DFT results

DFT (PBE) run on LiCu3HfSe4 (P-43m, no. 215) finished: unit cell volume (9 atoms) = 199.8 Å³, volume per atom = 22.20 Å³
optB88-vdW run on YScAlN3 (P3m1, no. 156) finished: unit cell volume = 68.88 Å³, number of formula units Z = 1
r2SCAN meta-GGA run on Tl2ThOF4 (Amm2) finished: cell volume (Z = 2) = 310.6 Å³
DFT (PBEsol) run on Ca8Sn3GeP8 (P1, no. 1) finished: cell volume V = 497.2 Å³, number of formula units Z = 1
r2SCAN meta-GGA run on Ho3MgBi5 (P63/mcm) finished: unit-cell volume = 499.7 Å³, number of formula units Z = 2
optB88-vdW run on Sc4Po3Te (Pm-3m, no. 221) finished: cell volume V (Z = 1) = 221.5 Å³
r2SCAN meta-GGA run on ScIn2AlN4 (I-4, no. 82) finished: unit cell volume = 221.2 Å³, number of formula units Z = 2
r2SCAN meta-GGA run on Mn3CrS6 (R-3, no. 148) finished: unit cell volume (hexagonal axes) = 547.5 Å³, number of atoms in the cell = 30